Calculated properties

With WC, we obtain for LiAs (P2_1/c, no. 14) a unit-cell volume (Z = 8) of 285.5 Å³.

Calculations on Hf4Os3Ir (Im-3m, no. 229) with r2SCAN yield a unit-cell volume (Z = 2) of 274.2 Å³.

Calculations on Al3Si5P2 (I-4m2, no. 119) with r2SCAN yield a unit-cell volume (Z = 2) of 417.8 Å³.

Calculations on AlB3NAs3 (Pm, no. 6) with HSE06 yield a unit-cell volume of 110.8 Å³ and a number of atoms in the cell of 8.

With r2SCAN, we obtain for LiIO3 (P6_3, no. 173) a unit-cell volume (Z = 2) of 133.6 Å³ and a volume per atom of 13.36 Å³.

With r2SCAN, we obtain for BaZrTi2O7 (C2, no. 5) a unit-cell volume (22 atoms) of 337.5 Å³.

Calculations on Rb2Cu2TeS (Pmmn, no. 59) with r2SCAN yield a unit-cell volume of 412.9 Å³, a number of formula units Z of 2 and a volume per atom of 34.41 Å³.

Calculations on RbTh2(PO4)3 (C2/c, no. 15) with r2SCAN yield a unit-cell volume of 982.1 Å³ and a number of atoms in the cell of 72.

With PBEsol, we obtain for CaCuAsF (P4/nmm) a unit-cell volume (8 atoms) of 127.7 Å³.

With LDA, we obtain for Ca4AsSbO (I4mm, no. 107) a unit-cell volume (Z = 2) of 318.1 Å³.

Calculations on Ni2TaSi (P4mm, no. 99) with PET-OMat-S (machine-learned potential) yield a unit-cell volume (4 atoms) of 51.34 Å³.

With r²SCAN+U, we obtain for Mg3CoFe8O16 (I-42d, no. 122) a unit-cell volume of 1214 Å³, a number of atoms in the cell of 112 and a volume per atom of 10.84 Å³.